orthorhombic LaAl2GaN4 in Pmm2 was studied in r2SCAN, where its unit-cell volume (8 atoms) equals 102.9 Å³.
Within PBEsol, SnGe4STe4 in R3m is found to have a unit-cell volume (hexagonal axes) of 772.9 Å³, a number of formula units Z of 3 and a volume per atom of 25.76 Å³.
tetragonal LaMgSb2 in P4/nmm was studied in r2SCAN+rVV10, where its unit-cell volume equals 223.0 Å³ and its number of atoms in the cell equals 8.
tetragonal Si4CGe3 in I-42m was studied in r2SCAN, where its unit-cell volume equals 286.1 Å³ and its number of atoms in the cell equals 16.
Within r2SCAN, cubic HfPtAl in F-43m is found to have a unit-cell volume of 237.4 Å³ and a number of formula units Z of 4.
Within r2SCAN, orthorhombic TaGaC in Cmce is found to have a unit-cell volume (144 atoms) of 2015 Å³.
tetragonal VNi6In in P4/mmm was studied in PBEsol, where its unit-cell volume (Z = 1) equals 92.68 Å³ and its volume per atom equals 11.58 Å³.
Within PBE, orthorhombic Ga5AlAs6 in C222 is found to have a unit-cell volume of 574.1 Å³ and a number of atoms in the cell of 24.
α-MgCl2 in R-3m was studied in PET-OMat-S+D3(BJ) (machine-learned potential), where its unit-cell volume (hexagonal axes) equals 198.4 Å³, its number of formula units Z equals 3 and its volume per atom equals 22.05 Å³.
rhombohedral ScNbN2 in R3m was studied in r2SCAN, where its unit-cell volume (hexagonal axes, 12 atoms) equals 131.5 Å³ and its volume per atom equals 10.96 Å³.
TlGeP in P3m1 was studied in PET-MAD-S 1.6 (machine-learned potential), where its unit-cell volume equals 156.9 Å³ and its number of formula units Z equals 2.
Within r2SCAN, hexagonal Ta2VNi6Ga3 in P63/mmc is found to have a unit-cell volume of 312.5 Å³ and a number of atoms in the cell of 24.